Simulation summary

formula & symmetry & measured & method & theoretical G₀W₀ gap [eV] \\
\hline
CdAlSbTe & R3m, #160 & - & G0W0@r2SCAN & 1.87 \\
orthorhombic GeS2 & Fdd2, #43 & GeS2 (phase not stated): band gap 3.4 eV & G0W0@r2SCAN & 4.15 \\
Ge3TeSe2 & P3m1 & - & G0W0@r2SCAN & 0.75 \\
HgCdSe2 & I-42d, #122 & - & G0W0@r2SCAN & 0.56 \\